DFT results

Ta7In (Cmmm) (at a pressure of 3 GPa) was studied in LAK, where its calculated energy gap equals 0.00 eV. Mg2SeBr2 (C2/m) was studied in MS0, where its calculated energy gap equals 3.72 eV.